Formula	Method	Remark	Result
Si0.38C0.4N0.22 glass (ρ = 2.234 g/cm³)	r²SCAN+rVV10	a learned potential made the glass; this method failed its lab check; its conductivities tend to be low	κAF at 100 K 0.415 W m⁻¹ K⁻¹; κAF at 150 K 0.646 W m⁻¹ K⁻¹; κAF at 200 K 0.810 W m⁻¹ K⁻¹; κAF at 250 K 0.923 W m⁻¹ K⁻¹; κAF at 400 K 1.10 W m⁻¹ K⁻¹; κAF at 500 K 1.15 W m⁻¹ K⁻¹
Hf0.72Sr0.28OxNy glass (N/(N+O) = 0.29)	r²SCAN+rVV10	a learned potential made the glass; this method failed its lab check; its conductivities tend to be low	κAF at 100 K 0.384 W m⁻¹ K⁻¹; κAF at 150 K 0.501 W m⁻¹ K⁻¹; κAF at 200 K 0.588 W m⁻¹ K⁻¹; κAF at 250 K 0.650 W m⁻¹ K⁻¹; κAF at 400 K 0.749 W m⁻¹ K⁻¹; κAF at 500 K 0.779 W m⁻¹ K⁻¹
Se51S34Sb15 glass	r²SCAN+rVV10	a learned potential made the glass; this method failed its lab check; its conductivities tend to be low	κAF at 100 K 0.132 W m⁻¹ K⁻¹; κAF at 150 K 0.138 W m⁻¹ K⁻¹; κAF at 200 K 0.141 W m⁻¹ K⁻¹; κAF at 250 K 0.142 W m⁻¹ K⁻¹; κAF at 400 K 0.144 W m⁻¹ K⁻¹; κAF at 500 K 0.144 W m⁻¹ K⁻¹
Nb2O5-La2O3-HfO2 glass (29.1 mol% Nb2O5 and 28.3 mol% La2O3, balance HfO2)	r²SCAN+rVV10	a learned potential made the glass; this method failed its lab check; its conductivities tend to be low	κAF at 100 K 0.390 W m⁻¹ K⁻¹; κAF at 150 K 0.525 W m⁻¹ K⁻¹; κAF at 200 K 0.624 W m⁻¹ K⁻¹; κAF at 250 K 0.695 W m⁻¹ K⁻¹; κAF at 400 K 0.810 W m⁻¹ K⁻¹; κAF at 500 K 0.846 W m⁻¹ K⁻¹
amorphous La61Nb39 oxide	r²SCAN+rVV10	a learned potential made the glass; this method failed its lab check; its conductivities tend to be low	κAF at 600 K 0.809 W m⁻¹ K⁻¹
amorphous Si72Zr21Al7 oxynitride with 72% N	r²SCAN+rVV10	a learned potential made the glass; this method failed its lab check; its conductivities tend to be low	κAF at 100 K 0.412 W m⁻¹ K⁻¹; κAF at 150 K 0.638 W m⁻¹ K⁻¹; κAF at 200 K 0.811 W m⁻¹ K⁻¹; κAF at 250 K 0.942 W m⁻¹ K⁻¹; κAF at 400 K 1.18 W m⁻¹ K⁻¹; κAF at 500 K 1.26 W m⁻¹ K⁻¹
Si0.78Al0.22OxNy glass (N/(N+O) = 0.21)	r²SCAN+rVV10	a learned potential made the glass; this method failed its lab check; its conductivities tend to be low	κAF at 600 K 1.26 W m⁻¹ K⁻¹
Al2O3-TiO2-TeO2 glass (21.2 mol% Al2O3 and 8.5 mol% TiO2, balance TeO2)	r²SCAN+rVV10	a learned potential made the glass; this method failed its lab check; its conductivities tend to be low	κAF at 100 K 0.302 W m⁻¹ K⁻¹; κAF at 150 K 0.402 W m⁻¹ K⁻¹; κAF at 200 K 0.474 W m⁻¹ K⁻¹; κAF at 250 K 0.528 W m⁻¹ K⁻¹; κAF at 400 K 0.619 W m⁻¹ K⁻¹; κAF at 500 K 0.649 W m⁻¹ K⁻¹
Se83Ge9S8 glass	r²SCAN+rVV10	a learned potential made the glass; this method failed its lab check; its conductivities tend to be low	κAF at 600 K 0.125 W m⁻¹ K⁻¹
Y2O3-ZnO-SiO2 glass (32.1 mol% SiO2 and 23.5 mol% Y2O3, balance ZnO)	r²SCAN+rVV10	a learned potential made the glass; this method failed its lab check; its conductivities tend to be low	κAF at 600 K 0.847 W m⁻¹ K⁻¹
Al2O3-ZrO2 glass (27.6 mol% ZrO2, balance Al2O3)	r²SCAN+rVV10	a learned potential made the glass; this method failed its lab check; its conductivities tend to be low	κAF at 100 K 0.509 W m⁻¹ K⁻¹; κAF at 150 K 0.807 W m⁻¹ K⁻¹; κAF at 200 K 1.04 W m⁻¹ K⁻¹; κAF at 250 K 1.21 W m⁻¹ K⁻¹; κAF at 400 K 1.50 W m⁻¹ K⁻¹; κAF at 500 K 1.60 W m⁻¹ K⁻¹
C0.61H0.24B0.15 glass (ρ = 2.814 g/cm³)	r²SCAN+rVV10	a learned potential made the glass; the glass is under strong stress; this method failed its lab check; its conductivities tend to be low	κAF at 100 K 0.441 W m⁻¹ K⁻¹; κAF at 150 K 0.840 W m⁻¹ K⁻¹; κAF at 200 K 1.25 W m⁻¹ K⁻¹; κAF at 250 K 1.62 W m⁻¹ K⁻¹; κAF at 400 K 2.43 W m⁻¹ K⁻¹; κAF at 500 K 2.76 W m⁻¹ K⁻¹
Te59As41 glass	r²SCAN+rVV10	a learned potential made the glass; this method failed its lab check; its conductivities tend to be low	κAF at 600 K 0.130 W m⁻¹ K⁻¹
amorphous Ge24Sb8Te68	r²SCAN+rVV10	a learned potential made the glass; this method failed its lab check; its conductivities tend to be low	κAF at 100 K 0.124 W m⁻¹ K⁻¹; κAF at 150 K 0.129 W m⁻¹ K⁻¹; κAF at 200 K 0.130 W m⁻¹ K⁻¹; κAF at 250 K 0.131 W m⁻¹ K⁻¹; κAF at 400 K 0.132 W m⁻¹ K⁻¹; κAF at 500 K 0.132 W m⁻¹ K⁻¹
HfO2-Al2O3-La2O3-SiO2 glass (29.1 mol% Al2O3, 6.6 mol% SiO2 and 3.3 mol% La2O3, balance HfO2)	r²SCAN+rVV10	a learned potential made the glass; this method failed its lab check; its conductivities tend to be low	κAF at 600 K 1.01 W m⁻¹ K⁻¹
Se47Sb31Ge22 glass	r²SCAN+rVV10	a learned potential made the glass; this method failed its lab check; its conductivities tend to be low	κAF at 100 K 0.147 W m⁻¹ K⁻¹; κAF at 150 K 0.155 W m⁻¹ K⁻¹; κAF at 200 K 0.158 W m⁻¹ K⁻¹; κAF at 250 K 0.160 W m⁻¹ K⁻¹; κAF at 400 K 0.162 W m⁻¹ K⁻¹; κAF at 500 K 0.162 W m⁻¹ K⁻¹